Calculated properties

Q: What does DFT-PBEsol give for MnZn2Al6 (space group P-62c)?
A: The total spin moment is 0.31 μB per formula unit.

Q: What does DFT (r2SCAN) give for La3Rh4Zn4 (space group Immm)?
A: The net magnetic moment is 0.00 μB per formula unit.

Q: What does r2SCAN+U give for Mn3Nb8O16 (space group Pmna) (remark: the magnetic order is undecided)?
A: The total spin moment per formula unit is 14.18 μB.

Q: What does DFT (r2SCAN) give for Sm2O3 (space group P-3m1) (remark: 4f moments left out)?
A: The total spin moment is 0.00 μB per formula unit.